Calculated properties

Q: What does DFT-PBE give for Be4CdS4Te (space group #160)?
A: The unit cell volume (hexagonal axes) is 545.7 Å³ and the number of atoms in the cell is 30.

Task: estimate the HSEsol result for ZnCuAuHf (space group #216).
Answer: unit-cell volume (16 atoms) 252.4 Å³

Task: estimate the PET-OMat-S (machine-learned potential) result for Ti2N2Se (space group #164).
Answer: volume of the conventional unit cell (5 atoms) 65.41 Å³

Task: estimate the EAM (force field) result for Pt8AgAu (space group P2/m).
Answer: cell volume V (Z = 1) 153.4 Å³

Task: estimate the B3LYP result for chloropyromorphite (Pb5P3O12Cl).
Answer: cell volume (42 atoms) 674.1 Å³ and volume per atom 16.05 Å³

Q: What does DFT-r2SCAN give for Ni9Si2As (space group Cmmm)?
A: The conventional cell volume is 255.6 Å³, the number of atoms in the cell is 24 and the volume per atom is 10.65 Å³.

Q: What does DFT-r2SCAN give for In4Au3AgNb4 (space group #44)?
A: The volume of the unit cell (24 atoms) is 450.7 Å³.

Q: What does DFT-PBEsol give for CdAg2VS4 (space group I-4)?
A: The volume of the conventional unit cell is 349.9 Å³ and the number of formula units Z is 2.

Q: What does DFT (LDA) give for akimotoite (MgSiO3)?
A: The conventional cell volume (hexagonal axes) is 257.1 Å³ and the number of atoms in the cell is 30.

Task: estimate the DFT-HSE06 result for LaBa2N2H (space group #164).
Answer: conventional cell volume (6 atoms) 129.6 Å³

Q: What does LAK give for HfZrO4 (space group P-4m2)?
A: The cell volume V (6 atoms) is 68.73 Å³ and the volume per atom is 11.45 Å³.

Task: estimate the WC result for K (space group Im-3m).
Answer: conventional cell volume (2 atoms) 145.3 Å³